DFT results

Task: estimate the r2SCAN result for tetragonal Rh<sub>2</sub>IrGa<sub>3</sub> (P4/mmm, no. 123).
Answer: states at the Fermi level 0.30 per eV per atom

Task: estimate the r2SCAN result for monoclinic Ba<sub>2</sub>SrNbO<sub>6</sub> (P2<sub>1</sub>/c, no. 14).
Answer: states at the Fermi level 0.39 per eV per atom

Task: estimate the r2SCAN+rVV10 result for trigonal Cs<sub>3</sub>U<sub>2</sub>NpSe<sub>9</sub> (P-3m1, no. 164).
Answer: states at the Fermi level 0.33 per eV per atom

Task: estimate the r2SCAN result for tetragonal Ti<sub>2</sub>PtGa<sub>2</sub> (P4/mbm, no. 127).
Answer: states at the Fermi level 0.53 per eV per atom